Simulation summary

Fe14CoNi (space group Cmmm) was studied in r²SCAN, where its mean atoms-in-molecules (AIM) charge on Fe equals 0.05 e, its mean atoms-in-molecules (AIM) charge on Co equals -0.25 e and its mean atoms-in-molecules (AIM) charge on Ni equals -0.43 e.